1. orthorhombic Li₃Sc₃Ag₃Al₂Ga in Imm2, (001) in-plane biaxial strain of +1%, no out-of-plane cell relaxation: PET-MAD-S 1.6 (machine-learned potential) strain energy per atom 1.600 meV atom⁻¹, average in-plane stress (tensile positive) 1.475 GPa
2. orthorhombic CeCuHf₂N₄ in Cmcm, (001) plane strained biaxially by +1.6%: MACE-MPA-0 (machine-learned potential) strain energy per atom 7.318 meV atom⁻¹, average in-plane stress (tensile positive) 5.804 GPa
3. GePb2Si2C4Sn in P1, -0.5% uniaxial strain along [001]: PBEsol strain energy per atom 0.253 meV atom⁻¹, stress along the uniaxial loading direction (positive for tension) -1.009 GPa
4. β-mercury sulfide, uniaxially strained by +1% along [001], zero transverse strain: SCAN strain energy per atom 0.281 meV atom⁻¹, stress along the uniaxial loading direction (positive for tension) 0.678 GPa
5. CuAu-ordered CuAlSe2 in P-4m2, -0.8% uniaxial strain along [110]: rVV10 strain energy per atom 0.100 meV atom⁻¹, stress along the uniaxial loading direction (positive for tension) -0.184 GPa
6. cubic C (carbon) in Fd3̄m, applied [110]–[001] shear of +3%: PET-OMAD-S (machine-learned potential) strain energy per atom 8.415 meV atom⁻¹, shear stress component 16.42 GPa
7. tetragonal Al₂CO (aluminum monoxycarbide) in P4̄m2, (001) in-plane biaxial strain of +2%, no out-of-plane cell relaxation: PBEsol strain energy per atom 10.49 meV atom⁻¹, average in-plane stress (tensile positive) 7.494 GPa
8. ZrSnS2Se2 in P3m1, -2.4% biaxial strain in the (0001) plane: PET-MAD-S 1.6+D3(BJ) (machine-learned potential) strain energy per atom 12.94 meV atom⁻¹, average in-plane stress (tensile positive) -3.705 GPa
9. rhombohedral ordered Ge₀.₂₅Si₀.₇₅ in R3̄, (0001) plane strained biaxially by +1%: Tersoff (force field) strain energy per atom 1.742 meV atom⁻¹, average in-plane stress (tensile positive) 1.475 GPa
10. tetragonal ordered Ge₀.₁₂₅Si₀.₈₇₅ in P4̄m2, uniaxially strained by -4.5% along [001], zero transverse strain: PBEsol strain energy per atom 19.68 meV atom⁻¹, stress along the uniaxial loading direction (positive for tension) -6.823 GPa
11. monoclinic Mg₂ZnCdSe₄ in Cm, (010) plane strained biaxially by +1%: PET-OMAD-S+D3(BJ) (machine-learned potential) strain energy per atom 1.310 meV atom⁻¹, average in-plane stress (tensile positive) 0.834 GPa
12. SnGeBi₄Se₈, freestanding sheet, +4% in-plane biaxial strain: r²SCAN+D3(BJ) strain energy per atom 20.36 meV atom⁻¹, average in-plane stress σ2D (+ tensile, − compressive) 3.886 N/m
13. rhombohedral MgCdZn₃S₅ in R3m, (0001) in-plane biaxial strain of +2%, no out-of-plane cell relaxation: r²SCAN strain energy per atom 8.133 meV atom⁻¹, average in-plane stress (tensile positive) 2.933 GPa
14. ilmenite-type CuVO₃ in R3̄, uniaxially strained by +4.5% along [0001], zero transverse strain: r²SCAN (remark: doubtful) strain energy per atom 11.54 meV atom⁻¹
15. trigonal AgAlSe₂ (silver aluminum selenide) in P3m1, -0.75% uniaxial strain parallel to [11̄00]: revTPSS strain energy per atom 0.302 meV atom⁻¹, stress along the uniaxial loading direction (positive for tension) -0.611 GPa
16. tetragonal YSc₂InN₄ in I4̄m2, (001) plane strained biaxially by -0.8%: MACE-MPA-0 (machine-learned potential) strain energy per atom 1.878 meV atom⁻¹, average in-plane stress (tensile positive) -2.999 GPa
17. rhombohedral Ga₂Al₅As₂Sb₅ in R3m, +1.2% uniaxial strain parallel to [0001]: PET-OMat-S (machine-learned potential) strain energy per atom 1.196 meV atom⁻¹, stress along the uniaxial loading direction (positive for tension) 1.145 GPa
18. triclinic Na₃InI₂Cl₄ in P1̄, (001) plane strained biaxially by +2%: PET-OMAD-S+D3(BJ) (machine-learned potential) strain energy per atom 1.975 meV atom⁻¹, average in-plane stress (tensile positive) 0.603 GPa
19. tetragonal La₂NiO₄ in I4/mmm, applied [100]–[001] shear of +5.4%: PBEsol (remark: not the ground state; doubtful) strain energy per atom 7.619 meV atom⁻¹, shear stress component 3.510 GPa
20. monoclinic Ag₃Cd₂BiO₆ in C2/m, (010) plane strained biaxially by -1%: HSE06 strain energy per atom 2.156 meV atom⁻¹, average in-plane stress (tensile positive) -2.204 GPa
21. Ba2CdAs2 in Ibam, +1.5% shear strain between [001] and [010]: PBEsol strain energy per atom 0.309 meV atom⁻¹, shear stress component 0.207 GPa
22. rhombohedral ordered AlAs₀.₅Sb₀.₅ in R3m, uniaxially strained by +1% along [112̄0], zero transverse strain: PBEsol strain energy per atom 0.837 meV atom⁻¹, stress along the uniaxial loading direction (positive for tension) 1.069 GPa
23. cubic Pt₇Al in Fm3̄m, uniaxially strained by +3% along [111], zero transverse strain: GFN1-xTB (tight binding) strain energy per atom 9.325 meV atom⁻¹, stress along the uniaxial loading direction (positive for tension) 5.805 GPa
24. rhombohedral CaRhCl₆ in R3̄, applied [0001]–[112̄0] shear of +2.25%: PET-MAD-S 1.6 (machine-learned potential) strain energy per atom 0.709 meV atom⁻¹, shear stress component 0.407 GPa
25. rhombohedral ordered MgS₀.₅Se₀.₅ in R3̄m, (0001) plane strained biaxially by +0.5%: r²SCAN strain energy per atom 0.450 meV atom⁻¹, average in-plane stress (tensile positive) 0.808 GPa
26. rhombohedral ordered Mg₀.₅Hg₀.₅O in R3̄m, +1% uniaxial strain parallel to [11̄00]: r²SCAN strain energy per atom 0.450 meV atom⁻¹, stress along the uniaxial loading direction (positive for tension) 1.324 GPa
27. Sn3Si2 in Imm2, +1% uniaxial strain along [010]: HSE06 strain energy per atom 0.872 meV atom⁻¹, stress along the uniaxial loading direction (positive for tension) 0.979 GPa
28. tetragonal CaCoRuGe₂ in I4̄m2, +0.8% uniaxial strain parallel to [001]: MACE-MPA-0 (machine-learned potential) strain energy per atom 0.297 meV atom⁻¹, stress along the uniaxial loading direction (positive for tension) 0.679 GPa
29. trigonal Sr₃Ga₃Ge₂TaO₁₄ in P321, (0001) plane strained biaxially by +1%: r²SCAN+D3(BJ) strain energy per atom 1.375 meV atom⁻¹, average in-plane stress (tensile positive) 1.607 GPa
30. orthorhombic HgPb₃Se₂Te₂ in Cmmm, (010) plane strained biaxially by +1.2%: GFN1-xTB (tight binding) strain energy per atom 5.994 meV atom⁻¹, average in-plane stress (tensile positive) 2.805 GPa
31. orthorhombic InB₆N₄As₃ in Imm2, (010) plane strained biaxially by -2.4%: PET-OMAD-S (machine-learned potential) strain energy per atom 15.38 meV atom⁻¹, average in-plane stress (tensile positive) -10.53 GPa
32. tetragonal HfO₂ (hafnium oxide) in P4₂/nmc, applied [001]–[110] shear of +1.8%: PBEsol strain energy per atom 0.369 meV atom⁻¹, shear stress component 0.599 GPa